Task: estimate the r²SCAN+rVV10 result for rutile titanium dioxide (space group P4<sub>2</sub>/mnm, #136).
Answer: unit-cell volume (6 atoms) 62.04 Å³

Q: What does r²SCAN+rVV10 give for C<sub>8</sub>H<sub>26</sub>B<sub>2</sub>N<sub>4</sub> (space group P-1, #2)?
A: The unit-cell volume (Z = 1) is 292.6 Å³ and the volume per atom is 7.314 Å³.

Task: estimate the PBEsol result for B2 CoFe.
Answer: unit-cell volume (2 atoms) 22.00 Å³

Task: estimate the vdW-DF3-opt2 result for HfAl5 (space group Cmmm).
Answer: unit-cell volume (Z = 2) 205.1 Å³ and volume per atom 17.09 Å³

Task: estimate the PET-MAD-S 1.6 (machine-learned potential) result for CdSiP<sub>2</sub> (cadmium silicon phosphide) (space group R3m, #160).
Answer: unit-cell volume (hexagonal axes, Z = 3) 264.1 Å³

Task: estimate the r2SCAN result for YbP5 (space group P21).
Answer: unit-cell volume 480.0 Å³ and number of formula units Z 4

Task: estimate the HSE06 result for NiAs-type IrSn.
Answer: unit-cell volume 76.80 Å³ and number of atoms in the cell 4

Q: What does HSE06+D3 give for C6N4 (space group P21/c)?
A: The unit-cell volume (Z = 2) is 318.4 Å³.

Q: What does PBE give for Li<sub>4</sub>SrS<sub>2</sub>Br<sub>2</sub> (space group P4/mmm, #123)?
A: The unit-cell volume is 215.0 Å³ and the number of formula units Z is 1.

Task: estimate the LDA result for Cl2La2O6SSe (space group Pm).
Answer: unit-cell volume (Z = 1) 262.4 Å³

Task: estimate the r2SCAN result for Zr<sub>2</sub>PO<sub>2</sub> (space group P-3m1, #164).
Answer: unit-cell volume (Z = 1) 71.25 Å³

Task: estimate the r²SCAN+rVV10 result for MgSiAsP (space group Cc, #9).
Answer: unit-cell volume 350.6 Å³ and number of atoms in the cell 16